Computed values

compound & system & functional & remark & (0/1+) charge transition level above the VBM [eV] & donor ionization energy (0/1+) [eV] & acceptor ionization energy (1−/0) [eV] & (1−/0) charge transition level below the CBM [eV] & (1−/1+) charge transition level above the VBM [eV] & (1−/1+) charge transition level below the CBM [eV] \\
\hline
In40O60 glass & Cl interstitial, site average & hybrid DFT (HSE06) & this method failed its lab check; a learned potential made the glass & 1.77 & 0.33 & 1.07 & 1.03 & 1.42 & 0.68 \\